{"formula": "rhombohedral Ag2Ga2Se3Te", "sg": "R3m, #160", "xc": "r2SCAN+D3(BJ)", "conventional cell volume (hexagonal axes) [Å³]": 637.3, "number of formula units Z": 3}
{"formula": "orthorhombic ordered W0.5Mo0.5TeS", "sg": "Pmma, #51", "xc": "r2SCAN+rVV10", "volume of the unit cell (12 atoms) [Å³]": 263.3, "volume per atom [Å³]": 21.94}
{"formula": "trigonal Co2AgAl", "sg": "P3m1, #156", "xc": "DFT-PBEsol", "cell volume V [Å³]": 52.30, "number of formula units Z": 1, "volume per atom [Å³]": 13.07}
{"formula": "tetragonal LaNi2B2C", "sg": "I4/mmm, #139", "xc": "PET-OMat-S (machine-learned potential)", "cell volume (Z = 2) [Å³]": 140.5, "volume per atom [Å³]": 11.71}
{"formula": "rhombohedral Cd7S4Te3", "sg": "R3m, #160", "xc": "DFT-PBEsol", "volume of the conventional unit cell (hexagonal axes, Z = 3) [Å³]": 1197}
{"formula": "orthorhombic Ba2HfOS3", "sg": "Immm, #71", "xc": "MACE-MPA-0 (machine-learned potential)", "volume of the unit cell [Å³]": 341.5, "number of formula units Z": 2, "volume per atom [Å³]": 24.40}
{"formula": "AlN", "xc": "DFT-HSE06", "volume of the conventional unit cell [Å³]": 41.44, "number of formula units Z": 2}
{"formula": "orthorhombic YbAuZn", "sg": "Pnma, #62", "xc": "DFT-r2SCAN", "volume of the unit cell [Å³]": 244.3, "number of formula units Z": 4, "volume per atom [Å³]": 20.36}
{"formula": "monoclinic ordered Sn0.75Si0.25O2", "sg": "C2, #5", "xc": "DFT-r2SCAN", "cell volume [Å³]": 514.0, "number of atoms in the cell": 24}
{"formula": "tetragonal Mn2As", "sg": "P4/nmm, #129", "xc": "DFT-r2SCAN", "remark": "doubtful", "cell volume V [Å³]": 93.94, "number of atoms in the cell": 6, "volume per atom [Å³]": 15.66}
{"formula": "orthorhombic Mg2LuB6", "sg": "Cmmm, #65", "xc": "DFT-PBEsol", "unit-cell volume [Å³]": 180.3, "number of atoms in the cell": 18}
{"formula": "Y2Cu2Tl", "sg": "Cmmm", "xc": "DFT-r2SCAN", "unit-cell volume [Å³]": 215.0, "number of atoms in the cell": 10, "volume per atom [Å³]": 21.50}